Crystal; Symmetry; Case; Functional; Result
Y3FeC; Cmcm; double counting: fixed, bands: pbesol, kelvin: 600; PBEsol+DMFT at 600 K with a fixed double counting, paramagnetic; "energy gap from paramagnetic DMFT 0.0 eV; ratio of the DMFT effective mass to the band mass 1.32; γ per formula unit (DMFT) 18.4 mJ/(mol K²); maximum single-axis long-lived local moment of the paramagnetic phase from DMFT 0.75 μB; maximum root-mean-square z component of the instantaneous local moment in DMFT 1.93 μB"
CuFe2Ti2Sb2; R3m; double counting: fixed, bands: r2scan, kelvin: 600; r²SCAN+DMFT at 600 K with a fixed double counting, paramagnetic; "energy gap from paramagnetic DMFT 0.0 eV; maximum single-axis long-lived local moment of the paramagnetic phase from DMFT 0.57 μB; maximum root-mean-square z component of the instantaneous local moment in DMFT 1.77 μB"
Sc4CoRu7Sb4; P-43m; double counting: fixed, bands: r2scan, kelvin: 600; r²SCAN+DMFT at 600 K with a fixed double counting, paramagnetic; "energy gap from paramagnetic DMFT 0.0 eV; maximum single-axis long-lived local moment of the paramagnetic phase from DMFT 0.69 μB; maximum root-mean-square z component of the instantaneous local moment in DMFT 1.44 μB"
CoFe4SiB2; I4/mcm; double counting: fixed, bands: r2scan, kelvin: 600; r²SCAN+DMFT at 600 K with a fixed double counting, paramagnetic; "energy gap from paramagnetic DMFT 0.0 eV; maximum single-axis long-lived local moment of the paramagnetic phase from DMFT 0.76 μB; maximum root-mean-square z component of the instantaneous local moment in DMFT 1.86 μB"
TiV4CrGa2; P42/mcm; double counting: fixed, bands: pbesol, kelvin: 600; PBEsol+DMFT at 600 K with a fixed double counting, paramagnetic; "energy gap from paramagnetic DMFT 0.0 eV; ratio of the DMFT effective mass to the band mass 1.50; γ per formula unit (DMFT) 48.8 mJ/(mol K²); maximum single-axis long-lived local moment of the paramagnetic phase from DMFT 1.03 μB; maximum root-mean-square z component of the instantaneous local moment in DMFT 2.35 μB"
RuNi5La4; C2/m; double counting: fixed, bands: r2scan, kelvin: 600; r²SCAN+DMFT at 600 K with a fixed double counting, paramagnetic; "energy gap from paramagnetic DMFT 0.0 eV; ratio of the DMFT effective mass to the band mass 1.18; γ per formula unit (DMFT) 15.9 mJ/(mol K²); maximum single-axis long-lived local moment of the paramagnetic phase from DMFT 0.09 μB; maximum root-mean-square z component of the instantaneous local moment in DMFT 1.48 μB"
Re3Ti; P63/mmc; -; PBEsol+DMFT at 600 K with a fixed double counting, paramagnetic; "energy gap from paramagnetic DMFT 0.0 eV; ratio of the DMFT effective mass to the band mass 1.04; γ per formula unit (DMFT) 9.0 mJ/(mol K²); instantaneous on-site magnetic moment m_inst (DMFT) 1.574 μB; DMFT persistent local moment 0.10 μB"
Fe13Ga3; Amm2; -; PBEsol+DMFT at 600 K with a fixed double counting, paramagnetic; "energy gap from paramagnetic DMFT 0.0 eV; maximum root-mean-square z component of the instantaneous local moment in DMFT 2.60 μB; maximum single-axis long-lived local moment of the paramagnetic phase from DMFT 2.30 μB"
TiHfSb; Pnma; -; r²SCAN+DMFT at 600 K with a fixed double counting, paramagnetic; "energy gap from paramagnetic DMFT 0.0 eV; ratio of the DMFT effective mass to the band mass 1.20; γ per formula unit (DMFT) 7.0 mJ/(mol K²); maximum root-mean-square z component of the instantaneous local moment in DMFT 1.64 μB; maximum single-axis long-lived local moment of the paramagnetic phase from DMFT 0.30 μB"
Ga2Mn2C; P63/mmc; j: 0.38, double counting: fixed, bands: r2scan, kelvin: 600; r²SCAN+DMFT at 600 K with J = 0.38 eV and a fixed double counting, paramagnetic; "energy gap from paramagnetic DMFT 0.0 eV; maximum single-axis long-lived local moment of the paramagnetic phase from DMFT 0.60 μB; maximum root-mean-square z component of the instantaneous local moment in DMFT 1.84 μB"
Co8Sn; R-3; double counting: fixed, bands: r2scan, kelvin: 600; r²SCAN+DMFT at 600 K with a fixed double counting, paramagnetic; "energy gap from paramagnetic DMFT 0.0 eV; maximum single-axis long-lived local moment of the paramagnetic phase from DMFT 0.94 μB; maximum root-mean-square z component of the instantaneous local moment in DMFT 1.61 μB"
V2Ir3O10; P42/mnm; double counting: following, bands: r2scan, kelvin: 600; r²SCAN+DMFT at 600 K, paramagnetic; energy gap from paramagnetic DMFT 0.0 eV